At the r2SCAN level, In₃MgZr₅ in P6₃/mcm, No. 193 shows a ρλ figure of merit along the worst transport axis of 43.1 ×10⁻¹⁶ Ω m².
According to r2SCAN, neodymium mononitride(311) in Fm3̄m, No. 225 (terminated by half a layer of Nd over N) (remark: 4f levels left out) has a directionally averaged tensile surface stress of 0.3 N/m.
According to PBEsol on HSE06 bands + SOC, positive charge carriers (holes) in bismuth oxyselenide in I4/mmm, No. 139 (remark: The mobility isn't shown to be converged with the carriers' mesh of wavevectors; Its two meshes differ by a factor of 1.5 or more, so the mobility and what follows from it may be far off; The power factor isn't converged with the carriers' mesh of wavevectors) has a m*_cond ∥ a at room temperature of 0.80 m₀ and a m*_cond (∥ c, 300 K) of 23 m₀.
At the r2SCAN level, neodymium orthovanadate in I4₁/amd, No. 141 shows a modulus of rigidity (G) of 42.8 GPa, a Young modulus of 115 GPa, a Poisson ratio of 0.35, a calculated density of 4.93 g/cc, a modulus of hydrostatic compression of 125 GPa and a universal elastic anisotropy (AU) of 4.7.
According to AM05+SOC, Co₅Hf in F4̄3m, No. 216 has an average DOS within approximately ±0.2 eV of the Fermi level of 1.352 states/eV per atom, a highest spin moment of any atom of 1.653 μ_B and a highest atom-resolved orbital moment mL in absolute value of 0.103 μ_B.
At the r2SCAN level, Au₃Mn in I4/mmm, No. 139 shows a density of states at the Fermi level with spin-orbit coupling of 0.36 per eV per atom.
At the r2SCAN level, RhYZn in Pnma, No. 62 shows a Drude plasma frequency of 3.89 eV, an rms Fermi velocity ⟨v_F²⟩^(1/2) of 4.68 ×10⁵ m/s, a bulk resistivity × electron mean free path of 16.6 ×10⁻¹⁶ Ω m², an ωp,min of 2.95 eV, a largest intraband plasma frequency of 4.55 eV and a resistivity × MFP along the best axis of 11.9 ×10⁻¹⁶ Ω m².
According to r2SCAN, YFe6Sn6 in Immm has an elastic modulus c44 of 51.9 GPa, an elastic modulus c55 of 66.6 GPa and an elastic modulus c66 of 51.4 GPa.